rhombohedral Hf₂PdTe₆ (R3̄, no. 148); PET-OMAD-S (machine-learned potential); volume 27.9 Å³ per atom
orthorhombic BaLiNpSe₃ (Cmcm, no. 63); r2SCAN+rVV10; energy above the hull (EAH) 0.0 meV per atom; E_coh 4.78 eV atom⁻¹; crystallographic density D_x 6.24 g/cm3; formation energy with SOC -1.927 eV atom⁻¹